Calculated properties

Compound & Space group & Functional & Result \\
\hline
PdPt2Ag6 & C2/m & r2SCAN meta-GGA & interband ε2 (3 eV) 9.4; interband ε2 (5 eV) 4.2 \\
NbW5 & Cmmm & r2SCAN meta-GGA & interband ε2 (0.5 eV) 24; interband ε2 (0.75 eV) 22; interband ε2 (1 eV) 31; interband ε2 (1.25 eV) 33; interband ε2 (1.5 eV) 30; interband ε2 (2 eV) 24 \\
ScFe4B & P6/mmm & r2SCAN meta-GGA & interband ε2 (3 eV) 15; interband ε2 (5 eV) 7.9 \\
Ca3GeN & Pm-3m & r2SCAN meta-GGA & interband ε2 (3 eV) 4.9; interband ε2 (5 eV) 5.9 \\